First-principles data

[DFT-PBEsol] AsBiCs4O5 (No. 8), on the lattice of Cs4BiSbO5: median of the energy distribution of optical transitions = 7.282 eV
[LAK] PbBPO5 (P3121), +2.4% biaxial strain in the (10-10) plane: median of the energy distribution of optical transitions = 10.59 eV
[DFT-PBEsol] Cd4S3Se (No. 8): median of the energy distribution of optical transitions = 5.180 eV
[DFT-PBEsol] Th3P4-type As4Th3: median of the energy distribution of optical transitions = 2.102 eV